First-principles data

r2SCAN+SOC predicts that NbW (P4/nmm) has a unit-cell volume of 67.26 Å³, a number of atoms in the cell of 4 and a volume per atom of 16.82 Å³.